Computed values

compound	space group	case	method	remark	E(1-/0) - E<sub>VBM</sub> [eV]	E<sub>CBM</sub> - E(1-/0) [eV]
MgZn3O4	Pmn21	Li on Mg's site	r2SCAN with HSE06 band edges	further charges may be stable	0.83	2.37